Calculated properties

When BaAc2Mn2O7 [I4/mmm] is calculated with r2SCAN+U, the magnetic moment is 0.7 μB per atom.

When monoclinic Na₃Mg₂WO₆ [C2/m, monoclinic] is calculated with r2SCAN+U, the magnetic moment is 0.0 μB per atom.

When rhombohedral Sr₉Bi₃Ir₈O₃₆ [R3, rhombohedral] is calculated with DFT (r2SCAN), the magnetic moment is 0.0 μB per atom.

We ran r2SCAN+U on Sr6Mn3FeO14 [Amm2] and found that its magnetic moment is 0.3 μB per atom.

We ran DFT (LDA) on NiCu3 [C2/m] and found that its magnetic moment is 0.0 μB per atom.

When trigonal NiAuIn₃ [P3m1, trigonal] is calculated with r2SCAN+rVV10, the magnetic moment is 0.0 μB per atom.

When monoclinic RuHBrCl₆ [C2, monoclinic] is calculated with r2SCAN+rVV10, the magnetic moment is 0.0 μB per atom.

We ran DFT (r2SCAN) on Ca2PtInO6 [P21/c] and found that its magnetic moment is 0.1 μB per atom.